## HfNa₂Te₃ (C2/m)
r2SCAN+rVV10 results
valence-band separation Ev1 − Ev2: 0.01 eV

## Li2GaAlSi2O8·2H2O (P21)
r2SCAN meta-GGA results
valence-band separation Ev1 − Ev2: 0.00 eV

## BiCa₂Cs₂Sb (P4mm)
r2SCAN+rVV10 results
valence-band separation Ev1 − Ev2: 0.00 eV

## KS₂Tm (R3̄m)
r2SCAN meta-GGA results
valence-band separation Ev1 − Ev2: 0.00 eV

## BaCaBe2(BO3)2F2 (P-3c1)
r2SCAN meta-GGA results
valence-band separation Ev1 − Ev2: 0.00 eV

## C4H8CdCl2N8 (P21/c)
r2SCAN+rVV10 results
valence-band separation Ev1 − Ev2: 0.03 eV

## AlIrRuZr (F4̄3m)
r2SCAN meta-GGA results
valence-band separation Ev1 − Ev2: 0.00 eV

## C₁₂H₁₂Cl₂N₂Pt (C2/c)
r2SCAN+rVV10 results
valence-band separation Ev1 − Ev2: 0.00 eV

## BaNO₂Ta (P4mm)
r2SCAN meta-GGA results
valence-band separation Ev1 − Ev2: 0.00 eV

## hexagonal BaAl2O4 (P63)
r2SCAN meta-GGA results
valence-band separation Ev1 − Ev2: 0.00 eV

## CdCsF₄Rb (I4mm)
r2SCAN meta-GGA results
valence-band separation Ev1 − Ev2: 0.01 eV

## Fr2AgCl7 (I4/mmm)
r2SCAN+rVV10 results
valence-band separation Ev1 − Ev2: 0.00 eV